Computed values

[r2SCAN] U2RuC2 (I4/mmm): net magnetic moment = 0.00 μB/atom
[r2SCAN] CeRh2As2 (P4/nmm): mean Bader charge (Ce) = 1.59 e, mean Bader charge (Rh) = -0.50 e, mean Bader charge (As) = -0.30 e
[r2SCAN] CaSiTeO6 (P-31c): volume = 11.8 Å³/atom
[HSE06+BSE] strontium carbonate (SrCO3) (Ama2): binding energy of the lowest direct exciton = 2.853 eV, energy of the lowest bright exciton = 5.340 eV, refractive index at 589 nm with excitons = 1.706; vs experiment: SrCO3 (Pnma): refractive index = 1.61 (at 589 nm)
[r2SCAN] Pd2Ti2SiGe (P2_1/m), at 8 GPa: lattice constant a = 6.265 Å, lattice constant b = 3.746 Å, lattice constant c = 7.390 Å, density = 7.837 g/cm³, mean distance to the nearest neighbour = 2.457 Å, mean distance from the Pd site to its 12 nearest neighbours = 2.734 Å
[r²SCAN+rVV10] SmNd2Rb3Te6 (C2/m): nearest neighbours (Sm–Te) = 3.16 Å, nearest neighbours (Nd–Te) = 3.19 Å, nearest neighbours (Rb–Te) = 3.62 Å
[r²SCAN+rVV10] NbSe2 contact to 1L-HfS2: unrelaxed work of separation = 0.256 J/m², spacing = 3.34 Å, work function of the contact = 5.778 eV, change of vacuum level on adding the sheet = -0.047 eV
[r²SCAN+rVV10] Bi2Pb3Se2S4 (R-3m): formation energy = -0.57 eV/atom
[r²SCAN+U shifted to the HSE06 gap] V2OF5 (P1): calculated onset above band gap = 0.06 eV, onset of direct absorption at 10 per μm = 3.22 eV, direct absorption at 589 nm = 0.00 per μm, efficiency of an ideal solar cell 0.5 μm thick by direct absorption = 8.3 %
[r²SCAN+rVV10] SnTe0.733As0.267 (Fm-3m), random mixed crystal: mixing energy = 34.1 meV/atom, interaction parameter = 0.349 eV per shared site, density = 6.60 g/cm³, volume above Vegard's law = -0.4 %
[BLYP] anti-CdI2-type Ti2O (P-3m1): density of states within about 0.4 eV of the Fermi level = 0.421 states/eV per atom
[rev-vdW-DF2] In2Al2PBi3 (P3m1): volume = 32.4 Å³/atom
[HSE06] 4H-carborundum, N–vacancy defect pair (NC–VSi) (remark: N_C–v_Si can rearrange into a lower defect; shallow levels aren't counted): highest stable charge = 1 e, lowest stable charge = -3 e
[r²SCAN with HSE06 band edges] Sr2CN2Cl2 (C2/m), substitutional Li impurity at the Sr site (LiSr), in the growth that favours it most (remark: further charges may be stable): formation energy with Fermi level at valence band top (charge 0) = 2.86 eV, formation energy with Fermi level at valence band top (charge -1) = 4.30 eV
[r2SCAN] AlGa5Co6 (Cmmm): volume = 11.6 Å³/atom
[r²SCAN+U+rVV10] Fe(OH)Br (C2/m): hole density of states mass = 14 m_e, effective density of valence states at 300 K = 1.3e+21 per cm³, distance to the next valence band of its spin = 0.01 eV
[N12] Ge3Si3C2 (Pmm2), at 6 GPa: volume = 14.7 Å³/atom
[r2SCAN] CoPtPdNi (I-4m2): density of states within about 0.4 eV of the Fermi level = 0.947 states/eV per atom, spin polarisation near the Fermi level = -65.70 %, largest spin moment on one atom = 2.138 μB
[r2SCAN] YScN2 (Pmmn): density = 5.135 g/cm³, mean distance to the nearest neighbour = 2.305 Å, lattice constant a = 3.318 Å, lattice constant b = 4.736 Å, lattice constant c = 6.663 Å, mean distance from the Y site to its 6 nearest neighbours = 2.397 Å
[r2SCAN] Y5Mg4Al (P4/mmm): volume = 26.8 Å³/atom
[HSE06+D3] tetrachlorosilane (SiCl4) (I-43m), at 1 GPa: lattice constant a = 6.729 Å, density = 1.852 g/cm³, mean distance to the nearest neighbour = 2.011 Å, shortest distance from Cl to its first shell of neighbours = 2.011 Å, longest distance from Cl to its first shell of neighbours = 2.011 Å, change in volume = -16.92 %; vs experiment: SiCl4 (phase not stated) at ambient pressure: density = 1.9 g/cm³ (176 K, solid)
[r²SCAN+rVV10] BaSrSi2N4 (Cmc21): volume = 14.4 Å³/atom
[r2SCAN] WFeSi (Pnma), no spin: formation energy = -0.16 eV/atom
[r2SCAN] Al3Nb5 (I4/mcm): reflectance (450 nm) = 57 %, reflectance (550 nm) = 56 %, reflectance (633 nm) = 55 %, reflectance (650 nm) = 56 %